Computed values

| crystal | symmetry | functional | result |
|---|---|---|---|
| NaOsOCl4 | C2/m | r²SCAN+rVV10 | net magnetization 0.00 Bohr magnetons per atom |
| CoPt3Cu3 | R3m | PBEsol | a-axis lattice constant 2.664 angstrom; c lattice constant 44.77 angstrom; density 15.11 g/cm^3; mean nearest-neighbour distance 2.554 angstrom; shortest interatomic distance 2.484 angstrom |